DFT results

[r²SCAN] Cl3RbV (P6_3/mmc, no. 194): ρ = 3.12 g/cm3, E_coh = 3.85 eV/atom